{"formula": "L21 Co2MnGa", "case": "Al at infinite dilution", "xc": "r2SCAN meta-GGA", "remark": "it replaces Ga; with a chemical potential of -0.43 eV for the replaced atom", "heat of solution from its element [eV]": -0.96}
{"formula": "cubic zirconium carbide", "case": "Si at infinite dilution", "xc": "r2SCAN meta-GGA", "remark": "it replaces C; with a chemical potential of -1.29 eV for the replaced atom", "heat of solution from its element [eV]": 1.34}
{"formula": "Ba4Si23", "sg": "Pm-3n", "case": "dilute C solute on Si's site", "xc": "r2SCAN meta-GGA", "remark": "with a chemical potential of 0.0 eV for the replaced atom", "heat of solution from its element [eV]": 0.90}
{"formula": "V3B2", "sg": "P4/mbm", "case": "dilute Fe solute", "xc": "r2SCAN meta-GGA", "remark": "it replaces V; with a chemical potential of -0.31 eV for the replaced atom", "heat of solution from its element [eV]": 0.34}
{"formula": "Cr3Si-type V3Ni", "case": "W at infinite dilution", "xc": "r2SCAN meta-GGA", "remark": "it replaces Ni; with a chemical potential of -0.68 eV for the replaced atom", "heat of solution from its element [eV]": 0.14}
{"formula": "dihafnium silicide", "sg": "I4/mcm", "case": "dilute B substituting for Si (BSi)", "xc": "r2SCAN meta-GGA", "remark": "with a chemical potential of -2.37 eV for the replaced atom", "heat of solution from its element [eV]": -0.79}
{"formula": "alpha-Ti", "sg": "P63/mmc", "case": "dilute Mn solute", "xc": "r2SCAN meta-GGA", "remark": "it replaces Ti", "heat of solution from its element [eV]": 0.07, "heat of solution at saturation [eV]": 0.32, "change of volume [Å³ per solute atom]": -2.7, "solute moment [μB]": 3.7}
{"formula": "TaW7", "sg": "Im-3m", "case": "Ba at infinite dilution", "xc": "r2SCAN meta-GGA", "remark": "it replaces W; with a chemical potential of 0.0 eV for the replaced atom", "heat of solution from its element [eV]": 7.39}
{"formula": "MgZr5N6", "sg": "C2/m", "case": "Si at infinite dilution", "xc": "r2SCAN meta-GGA", "remark": "it replaces Zr; with a chemical potential of -2.88 eV for the replaced atom", "heat of solution from its element [eV]": 2.11}
{"formula": "Al", "sg": "Fm-3m", "case": "dilute Ir solute", "xc": "r2SCAN meta-GGA", "remark": "it replaces Al", "heat of solution from its element [eV]": -2.07, "heat of solution at saturation [eV]": 0.95, "change of volume [Å³ per solute atom]": -7.6, "strongest binding with a neighbouring vacancy [eV]": 0.06}